DFT results

DFT-HSE06 gives Lu$_{3}$Au$_{3}$Bi$_{4}$ (#220) a net magnetization of 0.00 Bohr magnetons per atom.

DFT (LDA) predicts that a (100)-cut slab of ZrTiAg (about 9 Å thick, with Hg for the outermost Ag) has an E$_{vac}$ − E$_{F}$ of 3.06 eV.

DFT-HSE06 predicts that a random substitutional alloy of Ba$_{0.25}$Ca$_{0.75}$MoO$_{4}$ (#88) has a conduction band edge near k = (0.38, 0.36, 1) relative to the VBM of 5.31 eV.

DFT-r2SCAN gives Ca$_{6}$RhPd$_{5}$ (#65) a number of 4d electrons per rhodium atom in filled states of 9.0, a mean energy of the filled rhodium 4d states measured from the Fermi level of -1.53 eV, a number of 4d electrons per palladium atom in filled states of 9.7 and a mean energy of the filled palladium 4d states measured from the Fermi level of -2.68 eV.

DFT-r2SCAN gives praseodymium pentaphosphide (#11) an rms atomic displacement of praseodymium per Cartesian direction at 0 K of 0.036 angstrom and an rms atomic displacement of phosphorus per Cartesian direction at 0 K of 0.051 angstrom.

PET-OMAD-S (machine-learned potential) gives ScAl$_{7}$N$_{8}$ (#156) a V/N of 10.9 Å³ per atom.

HSE06 + spin-orbit coupling predicts that the CdTe/Cd$_{0.8125}$Mg$_{0.1875}$S$_{0.0625}$Se$_{0.0625}$Te$_{0.875}$ heterojunction, coherently strained to (001)-oriented CdTe has a ΔE$_{c}$ (Cd$_{0.8125}$Mg$_{0.1875}$S$_{0.0625}$Se$_{0.0625}$Te$_{0.875}$ relative to CdTe) of -0.0127 eV, a ΔE$_{v}$ (CdTe relative to Cd$_{0.8125}$Mg$_{0.1875}$S$_{0.0625}$Se$_{0.0625}$Te$_{0.875}$) of 0.129 eV, a theoretical E$_{g}$(CdTe) of 1.27 eV and a theoretical E$_{g}$(Cd$_{0.8125}$Mg$_{0.1875}$S$_{0.0625}$Se$_{0.0625}$Te$_{0.875}$) of 1.38 eV.

DFT-r2SCAN predicts that Zr$_{5}$Mn$_{4}$Au (#123) (remark: metallic, and in good metals electrons carry most of the heat) has a Pugh's ratio B/G of 2.14, a longitudinal wave velocity of 4.41 km/s, a transverse sound velocity of 2.37 km/s, an average elastic wave velocity v$_{m}$ of 2.65 km/s, a Debye temp. of 294 K and a glass limit of κ$_{lat}$ of 0.71 W m⁻¹ K⁻¹.